r²SCAN+rVV10 run on RbGeBr3 in Pmc21 finished: density = 3.95 g/cm³, cohesive energy = 3.04 eV/atom
r²SCAN+rVV10 run on AgCd2InSe4 in Pmn21 finished: density = 5.65 g/cm³, energy above competing phases = 2 meV/atom, cohesive energy = 3.02 eV/atom
r²SCAN run on Na2WTcO6 in P21/c finished: density = 6.28 g/cm³, energy above competing phases = 16 meV/atom, cohesive energy = 5.46 eV/atom
r²SCAN+rVV10 run on NbC2O4 in P-1 finished: density = 3.01 g/cm³, cohesive energy = 6.42 eV/atom
r²SCAN run on O3-NaScO2 finished: density = 3.56 g/cm³, energy above competing phases = -195 meV/atom, cohesive energy = 5.81 eV/atom
GGA-PBE run on Y2Zr5O13 in P1 finished: density = 5.72 g/cm³, energy above competing phases = 7 meV/atom, cohesive energy = 7.47 eV/atom
r²SCAN run on PtHgCd2 in P4/mmm finished: density = 13.14 g/cm³, energy above competing phases = 101 meV/atom, cohesive energy = 2.25 eV/atom, states at Fermi level = 0.31 per eV per atom
r²SCAN+rVV10 run on rhombohedral Sb in R-3m finished: density = 6.59 g/cm³, energy above competing phases = 0 meV/atom, cohesive energy = 2.80 eV/atom, states at Fermi level = 0.07 per eV per atom [lab value: density = 6.7 g/cm³ (rhombohedral, 293 K), cohesive energy = 264 kJ/mol (0 K)]
r²SCAN+rVV10 run on TlAuSe in Pmma finished: density = 9.77 g/cm³, cohesive energy = 3.23 eV/atom
r²SCAN run on ordered Rb0.5Na0.5PO3 in C2 finished: density = 2.83 g/cm³, energy above competing phases = 20 meV/atom, cohesive energy = 4.96 eV/atom
r²SCAN run on K2(NO3)I in R32 finished: density = 2.47 g/cm³, energy above competing phases = 31 meV/atom, cohesive energy = 3.52 eV/atom
r²SCAN run on Sr2LaNbO6 in Pc finished: density = 5.58 g/cm³, energy above competing phases = 9 meV/atom, cohesive energy = 6.40 eV/atom
GGA-PBEsol run on Zr2PbH in I4/mcm finished: density = 9.17 g/cm³, states at Fermi level = 0.55 per eV per atom
GGA-PBE run on TmPt2In in Fm-3m finished: density = 14.54 g/cm³, energy above competing phases = 33 meV/atom, states at Fermi level = 0.44 per eV per atom
r²SCAN+D4 run on Li3HS in Pm-3m finished: density = 1.66 g/cm³, energy above competing phases = 54 meV/atom
r²SCAN+rVV10 run on Mg7Fe4O8(OH)10 in P3m1 finished: density = 3.36 g/cm³, energy above competing phases = 47 meV/atom, cohesive energy = 4.68 eV/atom
r²SCAN run on NbNiGe in Pnma finished: density = 8.78 g/cm³, energy above competing phases = -99 meV/atom, cohesive energy = 5.52 eV/atom, states at Fermi level = 0.55 per eV per atom
r²SCAN run on TbFeO3 in R3c finished: density = 7.54 g/cm³, energy above competing phases = 50 meV/atom [lab value: TbFeO3 (orthorhombic perovskite, Pnma): density = 7.66 g/cm³]
r²SCAN run on Ti3Mn3H in Fd-3m finished: density = 5.63 g/cm³, cohesive energy = 3.90 eV/atom, states at Fermi level = 0.80 per eV per atom
r²SCAN run on ScTaPd2Sn2 in I-42d finished: density = 9.12 g/cm³, energy above competing phases = -4 meV/atom, cohesive energy = 5.08 eV/atom
r²SCAN+rVV10 run on PbSn4SiO4(PO4)2 in Iba2 finished: density = 5.00 g/cm³, energy above competing phases = 21 meV/atom, cohesive energy = 5.22 eV/atom
r²SCAN run on TiNbS2 in Imm2, no spin finished: density = 5.58 g/cm³, cohesive energy = 5.63 eV/atom, states at Fermi level = 0.52 per eV per atom
r²SCAN run on Gd2Ru5B4 in Fmmm finished: density = 9.46 g/cm³, energy above competing phases = 20 meV/atom, cohesive energy = 6.36 eV/atom, states at Fermi level = 0.57 per eV per atom
r²SCAN+rVV10 run on ordered Sr1.5Ca0.5MnO4H in P1 finished: density = 4.70 g/cm³, energy above competing phases = 48 meV/atom, cohesive energy = 5.16 eV/atom
r²SCAN run on ScCoH3 in Cmcm finished: density = 4.58 g/cm³, energy above competing phases = -13 meV/atom, cohesive energy = 3.65 eV/atom
r²SCAN+rVV10 run on lead dibromide (PbBr2) in Fm-3m finished: density = 6.23 g/cm³, cohesive energy = 3.03 eV/atom [lab value: PbBr2 (Pnma): density = 6.66 g/cm³, cohesive energy = 2.42 eV per atom (heats of formation)]
r²SCAN run on MgMn2Co6Ge4 in P6/mmm finished: density = 7.42 g/cm³, energy above competing phases = 181 meV/atom, cohesive energy = 4.05 eV/atom
GGA-PBEsol run on LuThPd2 in Amm2 finished: density = 11.68 g/cm³, states at Fermi level = 0.80 per eV per atom
r²SCAN run on LiSr2ReO6 in I4/m finished: density = 6.33 g/cm³, cohesive energy = 5.55 eV/atom
r²SCAN run on K3AsO3 in P213 finished: density = 2.94 g/cm³, energy above competing phases = -46 meV/atom, cohesive energy = 3.72 eV/atom
r²SCAN run on MnPa2O6 in C2/c finished: density = 8.97 g/cm³, energy above competing phases = -42 meV/atom, cohesive energy = 7.13 eV/atom
GGA-PBE run on LiCaP in P-62m finished: density = 2.22 g/cm³, cohesive energy = 3.39 eV/atom